Simulation summary

- CaRu3V2 (space group P4/mmm, No. 123): r2SCAN number of electrons in occupied 3d states per V atom 3.8, occupied V 3d band centre relative to E_F -2.91 eV, number of electrons in occupied 4d states per Ru atom 7.4, occupied Ru 4d band centre relative to E_F -2.89 eV
- Ga2InMg3 (space group P4/mmm, No. 123): r2SCAN number of electrons in occupied 5s states per In atom 1.4, occupied In 5s band centre relative to E_F -5.52 eV, number of electrons in occupied 5p states per In atom 2.7, occupied In 5p band centre relative to E_F -3.14 eV, number of electrons in occupied 4s states per Ga atom 1.5, occupied Ga 4s band centre relative to E_F -5.97 eV
- LaYCu2O2Se2 (space group P4mm): r2SCAN number of electrons in occupied 3d states per Cu atom 9.8, centroid of the occupied Cu 3d PDOS (E_VBM = 0) -2.11 eV, number of electrons in occupied 2p states per O atom 4.8, centroid of the occupied O 2p PDOS (E_VBM = 0) -3.90 eV, number of electrons in occupied 4p states per Se atom 4.9, centroid of the occupied Se 4p PDOS (E_VBM = 0) -3.66 eV
- ordered CdTe0.5S0.5 (space group R3m, No. 160): r²SCAN+rVV10 number of electrons in occupied 3p states per S atom 5.2, centroid of the occupied S 3p PDOS (E_VBM = 0) -2.98 eV
- C6H8Cl4N4Pd (space group P2_1/c, No. 14): r²SCAN+rVV10 number of electrons in occupied 1s states per H atom 0.6, centroid of the occupied H 1s PDOS (E_VBM = 0) -8.11 eV, number of electrons in occupied 3p states per Cl atom 5.5, centroid of the occupied Cl 3p PDOS (E_VBM = 0) -2.19 eV
- Ag5AlAu6 (space group Cmmm, No. 65): r2SCAN number of electrons in occupied 4d states per Ag atom 9.9, occupied Ag 4d band centre relative to E_F -4.73 eV, number of electrons in occupied 5d states per Au atom 9.7, occupied Au 5d band centre relative to E_F -4.60 eV, number of electrons in occupied 3p states per Al atom 2.5, occupied Al 3p band centre relative to E_F -4.35 eV
- Ba2InSe4 (space group P-1, No. 2): r²SCAN+rVV10 number of electrons in occupied 5p states per Ba atom 6.0, centroid of the occupied Ba 5p PDOS (E_VBM = 0) -12.49 eV, number of electrons in occupied 5s states per In atom 1.0, centroid of the occupied In 5s PDOS (E_VBM = 0) -6.04 eV, number of electrons in occupied 5p states per In atom 1.7, number of electrons in occupied 4p states per Se atom 4.9
- AlAu2Ba6 (space group Immm, No. 71): r2SCAN number of electrons in occupied 5p states per Ba atom 6.0, occupied Ba 5p band centre relative to E_F -14.45 eV, number of electrons in occupied 5d states per Au atom 9.8, occupied Au 5d band centre relative to E_F -4.65 eV, number of electrons in occupied 3p states per Al atom 3.3, occupied Al 3p band centre relative to E_F -0.77 eV
- Sc4Zr5 (space group I4/mmm, No. 139): r2SCAN number of electrons in occupied 3d states per Sc atom 1.8, occupied Sc 3d band centre relative to E_F -1.06 eV, number of electrons in occupied 4d states per Zr atom 3.2, occupied Zr 4d band centre relative to E_F -1.18 eV
- FeGaLa4 (space group P-1, No. 2): r2SCAN number of electrons in occupied 5d states per La atom 2.3, occupied La 5d band centre relative to E_F -1.30 eV, number of electrons in occupied 4f states per La atom 0.1, occupied La 4f band centre relative to E_F -0.90 eV, number of electrons in occupied 3d states per Fe atom 6.7, occupied Fe 3d band centre relative to E_F -2.44 eV
- CaLaBr4 (space group C2/c): r²SCAN+rVV10 number of electrons in occupied 5d states per La atom 1.8, occupied La 5d band centre relative to E_F -4.03 eV, number of electrons in occupied 4f states per La atom 0.2, occupied La 4f band centre relative to E_F -3.15 eV, number of electrons in occupied 4p states per Br atom 5.5, occupied Br 4p band centre relative to E_F -6.04 eV
- CaO12Pd3V4 (space group R-3, No. 148): r²SCAN+U number of electrons in occupied 4d states per Pd atom 8.5, occupied Pd 4d band centre relative to E_F -2.08 eV, number of electrons in occupied 3d states per V atom 2.9, occupied V 3d band centre relative to E_F -3.79 eV, number of electrons in occupied 2p states per O atom 4.9, occupied O 2p band centre relative to E_F -4.40 eV
- MgO5SiTi (space group P1, No. 1): r2SCAN number of electrons in occupied 3d states per Ti atom 1.9, centroid of the occupied Ti 3d PDOS (E_VBM = 0) -3.21 eV, number of electrons in occupied 3p states per Si atom 0.9, centroid of the occupied Si 3p PDOS (E_VBM = 0) -4.27 eV, number of electrons in occupied 2p states per O atom 5.1, centroid of the occupied O 2p PDOS (E_VBM = 0) -2.51 eV
- Sr2LaTaN4 (space group Pmn21): r2SCAN number of electrons in occupied 2p states per N atom 4.3, centroid of the occupied N 2p PDOS (E_VBM = 0) -1.59 eV
- ordered Mg2.5Zn0.5Au2 (space group P4/mmm, No. 123): r2SCAN number of electrons in occupied 5d states per Au atom 9.8, occupied Au 5d band centre relative to E_F -5.11 eV, number of electrons in occupied 3d states per Zn atom 10, occupied Zn 3d band centre relative to E_F -7.73 eV
- YbRhGe (space group Pnma): r2SCAN number of electrons in occupied 4s states per Ge atom 1.2, occupied Ge 4s band centre relative to E_F -9.17 eV, number of electrons in occupied 4p states per Ge atom 2.7, occupied Ge 4p band centre relative to E_F -3.18 eV